Simulation summary

CsHBrCl in Ima2 / r²SCAN+rVV10 / volume: 31.4 Å³ per atom